{"compound": "YFeIn", "space_group": "C2/m", "system": "at 4 GPa", "method": "DFT-PBEsol", "longest In–neighbour distance in the first coordination sphere [Å]": 2.679, "relative change in volume ΔV/V0 [%]": -4.200}